Calculated properties

When CuP15 [P21] is calculated with HSEsol, the formation energy from the elements is -0.04 eV atom⁻¹.
When Ta₂ZrNbGe₂ [I4mm] is calculated with GGA-PBEsol, the formation energy from the elements is -0.54 eV atom⁻¹.
We ran r²SCAN+rVV10 on SiSe₂F₅ [C2/m] and found that its formation energy from the elements is -2.36 eV atom⁻¹.
When CoZnKH₆ [P312] is calculated with RPA@r²SCAN (remark: doubtful: it includes the strain energy of another functional's geometry), the formation energy from the elements is -0.08 eV atom⁻¹.
When ZnGa4As4Te [I-4] is calculated with r2SCAN meta-GGA, the formation energy from the elements is -0.42 eV atom⁻¹.
We ran r2SCAN meta-GGA on ThRuAl [Pnma] and found that its formation energy from the elements is -0.68 eV atom⁻¹.
When ZrSrO₃ [C222₁] is calculated with r2SCAN meta-GGA, the formation energy from the elements is -3.43 eV atom⁻¹. Experimentally, ZrSrO3 (Pnma) has a formation enthalpy of -1767.3 kJ/mol, or -3.6634 eV/atom (298 K).
We ran GGA-PBEsol on SnCd₂Se₃S [Cm] and found that its formation energy from the elements is -0.45 eV atom⁻¹.
We ran HSE06 hybrid DFT on GaSnLiF₆ [P312] (remark: doubtful: it includes the strain energy of another functional's geometry) and found that its formation energy from the elements is -2.68 eV atom⁻¹.
When Ta2SiGe [P2/m] is calculated with GGA-PBEsol, the formation energy from the elements is -0.21 eV atom⁻¹.
We ran r²SCAN-L on InCuAuNi [P4₂22] (remark: doubtful: it includes the strain energy of another functional's geometry) and found that its formation energy from the elements is -0.05 eV atom⁻¹.
We ran MS2 on cubic NbScPb₂O₆ [Fm3̄m] (remark: doubtful: it includes the strain energy of another functional's geometry) and found that its formation energy from the elements is -2.31 eV atom⁻¹.
We ran r2SCAN meta-GGA on AgPtMg₄La₂ [Amm2] and found that its formation energy from the elements is -0.49 eV atom⁻¹.
We ran SevenNet-0 (machine-learned potential) on AgHF2 [P63/mmc] and found that its formation energy from the elements is -1.30 eV atom⁻¹.
When Y2Ag2Te [P-6m2] is calculated with r2SCAN meta-GGA, the formation energy from the elements is -0.70 eV atom⁻¹.
When 2D layered perovskite Cs₃Sb₂I₉ is calculated with r²SCAN, corrected for spin-orbit coupling, the formation energy from the elements is -1.02 eV atom⁻¹.
We ran r²SCAN+rVV10 on RbH₂SeI [Pmma] and found that its formation energy from the elements is -0.66 eV atom⁻¹.
When PtRuW₂ [I4/mmm] is calculated with BEEF-vdW (remark: doubtful: it includes the strain energy of another functional's geometry), the formation energy from the elements is -0.12 eV atom⁻¹.
We ran GGA-PBEsol on ScLuCS [R3m] and found that its formation energy from the elements is -1.40 eV atom⁻¹.
When Tl₄I₃Cl [Cm] is calculated with rVV10, the formation energy from the elements is -0.95 eV atom⁻¹.
We ran r²SCAN+U+rVV10 on Co₂AgBr₆ [C2/c] and found that its formation energy from the elements is -0.49 eV atom⁻¹.
We ran r2SCAN meta-GGA on Y₃CaSe₄ [I4/mmm] and found that its formation energy from the elements is -2.08 eV atom⁻¹.
When GaRuSr₂O₆ [Fm3̄m] is calculated with SevenNet-0 (machine-learned potential) (remark: not the ground state), the formation energy from the elements is -2.00 eV atom⁻¹.
When MgHgSe2 [I-42d] is calculated with r²SCAN+rVV10, the formation energy from the elements is -0.83 eV atom⁻¹.